Task: estimate the WC result for ordered In0.25Al0.75Sb [No. 121].
Answer: theoretical smallest direct gap 0.843 eV

Task: estimate the HSE06 result for Cu3HgZn2GaSiTe8 [No. 81].
Answer: theoretical least direct gap 1.16 eV, density 6.01 g/cm³ and energy above competing phases 10 meV/atom

Q: What does r2SCAN give for W3TeO12 [No. 1]?
A: The mean Bader charge (W) is 3.21 e, the mean Bader charge (Te) is 3.61 e and the mean Bader charge (O) is -1.10 e.

Q: What does r2SCAN give for Nb3Al3C [No. 227]?
A: The phonon energy below which half of the resistivity at 77 K lies is 19 meV.

Q: What does r2SCAN+rVV10 give for La4SnSb2 [I-42d] (remark: metallic, and in good metals electrons carry most of the heat)?
A: The bulk over shear modulus is 2.01, the longitudinal sound speed is 3.76 km/s, the transverse sound speed is 2.05 km/s, the mean sound speed is 2.29 km/s, the Debye temperature is 213 K and the minimum lattice thermal conductivity is 0.43 W/(m K).

Task: estimate the r2SCAN result for BiGaO3 [No. 99].
Answer: distance to the next valence band 1.12 eV

Task: estimate the HSE06 result for CoPuO4 [No. 65].
Answer: theoretical band gap 0.00 eV

Task: estimate the r2SCAN result for Au3Zn5 [No. 12].
Answer: resistivity times mean free path along worst axis 22.5 ×10⁻¹⁶ Ω m²